Computed values

rutile TiO2 in P42/mnm, element: Ti
functional: harmonic phonons in HSE06 (as a correction to r2SCAN's)
lowest ω_opt(Γ) from HSE06 (< 0 if imaginary): 75 cm-1
ω_max(Γ) (HSE06, no LO-TO splitting): 828 cm-1
HSE06-calculated lowest vibrational frequency among modes that double the unit cell (negative for an unstable mode): 47 cm-1
HSE06 maximum phonon frequency ω_max: 835 cm-1
observed: highest zone-centre phonon = 826 cm⁻¹ (rutile, single crystal, B2g mode)